Computed values

| Crystal | Space group | Functional | Result |
|---|---|---|---|
| SnBi₃O₇ | C222₁, #20 | r²SCAN | volume of the conventional unit cell (44 atoms) 644.8 Å³; volume per atom 14.66 Å³ |
| Ga₅AlAs₅Bi | P3m1, #156 | GFN1-xTB (tight binding) | unit cell volume 308.7 Å³; number of formula units Z 1; volume per atom 25.72 Å³ |
| Zr₃O | R-3c, #167 | SevenNet-0 (machine-learned potential) | volume of the unit cell (hexagonal axes, Z = 6) 439.1 Å³ |
| ordered Mg₀.₅Cd₀.₅Te | P3m1, #156 | LDA | unit cell volume (4 atoms) 131.3 Å³ |
| ordered Sn₀.₅Si₁.₅GeC | Cmm2, #35 | r²SCAN | cell volume V 260.4 Å³; number of atoms in the cell 16 |
| anhydrous magnesium chloride | Pmma, #51 | r2SCAN+D3(BJ) | volume of the conventional unit cell 134.0 Å³; number of formula units Z 2 |
| K₂AgBr₇ | I4/mmm, #139 | LDA | volume of the unit cell 637.9 Å³; number of formula units Z 2 |
| BaSrZrTiN4 | P4mm | r²SCAN | conventional cell volume 131.4 Å³; number of formula units Z 1 |
| LiHCO₃·H₂O | P1, #1 | r²SCAN | conventional cell volume 75.78 Å³; number of atoms in the cell 9 |
| Ho₅Tl₃ | I4/mcm, #140 | r²SCAN | volume of the conventional unit cell (32 atoms) 902.4 Å³ |
| orthorhombic silicon(IV) sulfide | Ibam, #72 | optPBE-vdW | cell volume (12 atoms) 306.3 Å³ |
| Fe10AlB3 | Fm-3m | r²SCAN | cell volume 1204 Å³; number of formula units Z 8 |
| Si2Ge3C3 | Cm | GFN1-xTB (tight binding) | unit cell volume 233.8 Å³; number of atoms in the cell 16 |
| SrCaCdAsSb | Cmc2₁, #36 | MS1 | unit-cell volume 597.9 Å³; number of formula units Z 4 |
| Bi₃Sb₅O₄S₈ | Imm2, #44 | MACE-MPA-0+D3(BJ) (machine-learned potential) | cell volume V (Z = 2) 817.1 Å³; volume per atom 20.43 Å³ |
| Nb₆Mo₅Co | Immm, #71 | PET-OMat-S (machine-learned potential) | volume of the conventional unit cell (Z = 2) 397.6 Å³ |
| ZnTiN2 | I-42d | r²SCAN | cell volume (16 atoms) 191.2 Å³ |
| NaZn₄Sb₃ | P-6m2, #187 | r2SCAN+rVV10 | volume of the conventional unit cell (Z = 1) 196.8 Å³ |
| oxovanadium(V) phosphate | C2/c, #15 | WC | unit cell volume (Z = 4) 315.5 Å³; volume per atom 11.27 Å³ |
| In₃Ag₅O₄ | C2/m, #12 | PBE | cell volume V 488.9 Å³; number of atoms in the cell 24 |
| KCd₂IO₆ | R3, #146 | r²SCAN | unit-cell volume (hexagonal axes, 30 atoms) 430.8 Å³ |
| TeO2 | Fdd2 | HSE06 | conventional cell volume (Z = 8) 393.1 Å³ |
| rock salt tantalum(IV) carbide | - | r²SCAN | unit cell volume 88.85 Å³; number of formula units Z 4 |
| RaMnO(BO₃) | P2₁/m, #11 | r2SCAN+U+rVV10 | volume of the conventional unit cell (14 atoms) 193.3 Å³ |
| SrPbSe₂ | P4/mmm, #123 | vdW-DF-C09 | volume of the conventional unit cell 117.7 Å³; number of atoms in the cell 4 |
| NbMn₆FeAs₂ | P4mm, #99 | r²SCAN | cell volume 145.2 Å³; number of formula units Z 1 |
| K2WO4 | C2/m | PET-MAD (a learned potential that was trained on r2SCAN), at its own relaxed structure and not DFT's | unit-cell volume 510.2 Å³; number of atoms in the cell 28 |
| SrGe2Br6 | C2/m | rev-vdW-DF2 | conventional cell volume (Z = 2) 575.9 Å³ |
| A15 V3Ga | Pm-3n | r²SCAN | unit cell volume (Z = 2) 107.8 Å³ |
| TaWTiN₃ | P-62c, #190 | MACE-MPA-0 (machine-learned potential) | unit cell volume 125.6 Å³; number of atoms in the cell 12; volume per atom 10.46 Å³ |
| K₂Au₂In | Immm, #71 | r²SCAN | unit cell volume 297.4 Å³; number of atoms in the cell 10; volume per atom 29.74 Å³ |
| HfZrS₂Se₂ | Cm, #8 | PBE+D3(BJ) | unit cell volume 275.7 Å³; number of formula units Z 2; volume per atom 22.98 Å³ |